DFT results

compound & symmetry & system & method & remark & result \\
\hline
P4/nmm LaOCl(001) on Pm-3m BaSnO3(100) & - & - & r2SCAN+rVV10 & - & ideal work of separation (W$_{sep}$) 0.625 J/m²; smallest cross-interface atomic separation 2.68 Å; interface dipole -0.809 eV \\
Ba$_2$Ce$_4$Ru$_{11}$ & P$\bar{3}$m1 & - & r2SCAN & - & formation energy per atom -0.05 eV atom⁻¹ \\
NbWSSe$_3$ & P3m1 & -1.6% (0001) biaxial strain & r2SCAN+D3(BJ) & without LO-TO splitting & highest phonon wavenumber at q = 0 (without LO–TO splitting) 399 1/cm \\
Ca$_2$MnO$_3$ & Immm & - & r2SCAN+U & - & F$_{vib}$ including zero-point energy at 50 K 53 meV per atom; F$_{vib}$ including zero-point energy at 100 K 51 meV per atom; F$_{vib}$ including zero-point energy at 200 K 42 meV per atom; F$_{vib}$ including zero-point energy at 298 K 24 meV per atom; F$_{vib}$ including zero-point energy at 600 K -71 meV per atom; F$_{vib}$ including zero-point energy at 1000 K -254 meV per atom \\